First-principles data

Compound  Space group  Theory  Absorption cross section per unit volume of a small sphere in water from 400 to 700 nm [μm²/μm³]  Absorption cross section per unit volume of a small sphere in water from 700 to 1350 nm [μm²/μm³]
La2PdGe  Amm2  DFT-r2SCAN  18  5.6
Nb3As  P42/n  DFT-r2SCAN  12  4.0
Y4BiSe2  Cmcm  r2SCAN+rVV10  22  8.7
BaSrPd2  Pmc2_1  DFT-r2SCAN  21  6.8
YPt4Sn12  Im-3  DFT-r2SCAN  13  4.6
BaRhAgSb2  P4/nmm  r2SCAN+rVV10  21  11
Sr6P3O2  I4/mmm  r2SCAN+rVV10  2.7  7.6
MAX-phase Sc2GaC  -  DFT-r2SCAN  23  5.6
HfZrMoCu  F-43m  DFT-r2SCAN  15  3.6
Sn2BiAs  R-3m  r2SCAN+rVV10  5.9  1.4
Ti2Al4C5  R-3m  DFT-r2SCAN  15  6.2
La2SbP  P4/mmm  r2SCAN+rVV10  11  4.8
Mg3Rh4Ga  P4/mmm  DFT-r2SCAN  22  7.2
Pd9Cu2In  P4/mmm  DFT-r2SCAN  19  3.8
fluorite-type CuAl2  Fm-3m  DFT-r2SCAN  13  5.0
MgAu6Zn6  P6/mmm  DFT-r2SCAN  12  2.9
MgIr2Si  P4/mmm  DFT-r2SCAN  17  8.4
Cu3Ag  P2_1/m  DFT-r2SCAN  28  1.3
Nb3W4Mo4  C2/m  DFT-r2SCAN  11  3.8